Simulation summary

compound  space group  theory  result
rocksalt silicon carbide  -  PBEsol  volume of the conventional unit cell (8 atoms) 65.70 Å³
ordered Hf0.75Zr0.25C  Pm-3m, no. 221  LAK  volume of the conventional unit cell 102.7 Å³; number of atoms in the cell 8; volume per atom 12.83 Å³
cobalt monohydride (CoH)  Fm-3m, no. 225  PBEsol  volume of the conventional unit cell (8 atoms) 48.57 Å³
BiCu3SnS4 (bismuth copper tin sulfide)  Pm, no. 6  r2SCAN+rVV10  volume of the conventional unit cell 1490 Å³; number of formula units Z 8; volume per atom 20.70 Å³
intermetallic Cs3AuPb4  Pmmn, no. 59  r2SCAN  volume of the conventional unit cell (16 atoms) 731.0 Å³; volume per atom 45.69 Å³
Hf3Ru3Ge2Si  P-62m, no. 189  r2SCAN+SOC  volume of the conventional unit cell 142.9 Å³; number of formula units Z 1
MoNiSi  F-43m  PBE  volume of the conventional unit cell (12 atoms) 175.8 Å³
LiNbO3-type zinc metastannate  R3c, no. 161  PET-MAD-S 1.6 (machine-learned potential)  volume of the conventional unit cell (hexagonal axes, Z = 6) 337.9 Å³
Mg5ZnTe6 (magnesium zinc telluride)  P-31m, no. 162  PBEsol+D3(BJ)  volume of the conventional unit cell (12 atoms) 297.9 Å³; volume per atom 24.83 Å³
Zr3SiO8  Pmmm, no. 47  r2SCAN  volume of the conventional unit cell (Z = 1) 123.2 Å³; volume per atom 10.26 Å³
GaAl3Te5 (gallium aluminum telluride)  R32, no. 155  r2SCAN+rVV10  volume of the conventional unit cell (hexagonal axes, 108 atoms) 3337 Å³; volume per atom 30.90 Å³
intermetallic Ag3Ga  Pm-3m, no. 221  PBEsol  volume of the conventional unit cell 65.50 Å³; number of formula units Z 1
SiTe3  P21/c, no. 14  r2SCAN  volume of the conventional unit cell (Z = 4) 653.0 Å³
intermetallic Y2Ir2In  Immm, no. 71  mBEEF  volume of the conventional unit cell 212.7 Å³; number of formula units Z 2; volume per atom 21.27 Å³
intermetallic Au2In5Sn3  P1, no. 1  PBEsol  volume of the conventional unit cell (10 atoms) 242.8 Å³; volume per atom 24.28 Å³
Sn2ZnO3 (tin zinc oxide)  Pmn21, no. 31  MACE-MPA-0+D3(BJ) (machine-learned potential)  volume of the conventional unit cell 231.7 Å³; number of formula units Z 2